compound	space group	theory	result
Ga4P3Bi	P-43m	GGA-PBEsol	cell volume V (8 atoms) 180.7 Å³; volume per atom 22.59 Å³
MoNi₂Rh₆	C2/m	r²SCAN	cell volume V (18 atoms) 238.1 Å³
Y₂NBi	P4/nmm	GGA-PBEsol	unit cell volume 181.2 Å³; number of formula units Z 2
FeBe₂H₆	Fm-3m	GGA-PBE	volume of the unit cell 188.3 Å³; number of formula units Z 4
C₈H₁₄N₆S₂Zn	P-1	r2SCAN+rVV10	cell volume V (62 atoms) 619.4 Å³; volume per atom 9.990 Å³
Ba₂GeS₄	P2₁/m	GGA-PBEsol	unit-cell volume 373.7 Å³; number of formula units Z 2; volume per atom 26.69 Å³
InGa₄As₄Sb	R3m	DFT-LDA	volume of the conventional unit cell (hexagonal axes) 732.7 Å³; number of formula units Z 3
Mo₄Al₃Pt	Fmm2	GGA-PBEsol	unit cell volume (32 atoms) 480.2 Å³; volume per atom 15.01 Å³
Y₆Si₂Te₃Se	C2/m	r2SCAN+rVV10	unit-cell volume 644.9 Å³; number of atoms in the cell 24; volume per atom 26.87 Å³
Mg₄IrAuIn₂	P-6m2	r2SCAN+SOC	volume of the unit cell 159.5 Å³; number of atoms in the cell 8
In₄GaAs₃Sb₂	R3m	r²SCAN	unit cell volume (hexagonal axes) 900.7 Å³; number of formula units Z 3
rocksalt zinc selenide	-	DFT-LDA	volume of the unit cell (Z = 4) 146.2 Å³; volume per atom 18.27 Å³
RbMgAs	P4/nmm	PET-OMAD-S (machine-learned potential)	cell volume (Z = 2) 168.5 Å³; volume per atom 28.08 Å³
NaLiCu₂Se₂	P4mm	MACE-MPA-0 (machine-learned potential)	cell volume 110.4 Å³; number of formula units Z 1
Ba3Ru2P4	P-1	r²SCAN	unit cell volume 473.4 Å³; number of atoms in the cell 18
green phase BaSm₂CuO₅	-	DFT-LDA	cell volume 492.5 Å³; number of atoms in the cell 36
Li2O2	Pnnm	r²SCAN	unit cell volume 71.04 Å³; number of atoms in the cell 8; volume per atom 8.880 Å³
aluminum arsenide	-	GGA-PBEsol	unit cell volume (8 atoms) 183.7 Å³
Ge3TeS2	P3m1	rev-vdW-DF2	conventional cell volume (6 atoms) 136.4 Å³
Li₃ZrPd₄	Im-3m	r²SCAN	unit cell volume 236.0 Å³; number of atoms in the cell 16
Ag2AuSn2	P3m1	GGA-PBEsol	volume of the conventional unit cell 107.1 Å³; number of formula units Z 1
B2 PdCu	Pm-3m	PET-OMAD-S (machine-learned potential)	unit cell volume 25.97 Å³; number of atoms in the cell 2
Ba₄SnGe₃O₁₂	P1	r²SCAN	cell volume V 348.2 Å³; number of atoms in the cell 20; volume per atom 17.41 Å³
Cs₄AuI₂Cl	P2/m	SevenNet-l3i5+D3(BJ) (machine-learned potential)	cell volume V (8 atoms) 397.9 Å³
PbCd₅Se₆	C2/m	HSE03	volume of the conventional unit cell 577.3 Å³; number of atoms in the cell 24
Au2InSnSb2	R3m	GGA-PBE	cell volume (hexagonal axes, Z = 3) 473.0 Å³
LaZrNO₂	Pmma	GGA-PBEsol	unit-cell volume 141.7 Å³; number of formula units Z 2; volume per atom 14.17 Å³
SrHf3C2N2	R-3m	r²SCAN	volume of the unit cell (hexagonal axes) 320.6 Å³; number of atoms in the cell 24
Ni₁₀Pt₉H₂	R-3m	r²SCAN	volume of the unit cell (hexagonal axes) 764.8 Å³; number of formula units Z 3
BaAu₂GeTe₄	I222	r²SCAN	cell volume (16 atoms) 546.5 Å³
Hf₃SnSe₂S₆	C2/m	r2SCAN+rVV10	cell volume V 565.1 Å³; number of formula units Z 2
K₂AcLaS₄	P2/m	SOGGA	unit-cell volume (8 atoms) 231.6 Å³